{"compound": "Be₂NbN₃", "space_group": "C2/c, #15", "method": "derived from the RPA on formation and cohesion (on PBEsol's orbitals)", "formation energy per N atom by the RPA [eV]": -1.94}